DFT results

compound, space group, method, result
pyrite-type PtP2, Pa-3, PET-OMAD-S (machine-learned potential), G_H 98.90 GPa; modulus of elasticity (Hill average) 248.8 GPa; elastic constant C11 359.8 GPa; elastic constant C12 77.04 GPa; elastic constant C44 77.60 GPa; Poisson's ratio from the Hill-averaged bulk and shear moduli 0.258
defect chalcopyrite HgAl2Se4, I-4, PET-OMAD-S (machine-learned potential), G_H 19.54 GPa; modulus of elasticity (Hill average) 49.54 GPa; elastic constant C11 51.57 GPa; elastic constant C12 22.99 GPa; elastic constant C13 29.74 GPa; elastic constant C33 52.90 GPa